| crystal | space group | theory | result |
|---|---|---|---|
| Ca3VBr8 | R-3m | r2SCAN+SOC | magnetic anisotropy constant K 0.013 MJ/m³; magneto-crystalline anisotropy energy E_MCA 0.030 meV per magnetic atom |
| tetragonal NiPd₃Pt₁₂ | No. 123 | r2SCAN+SOC | magnetic anisotropy constant K -0.41 MJ/m³; magneto-crystalline anisotropy energy E_MCA -0.61 meV per magnetic atom; spin-only magnetisation 0.22 T |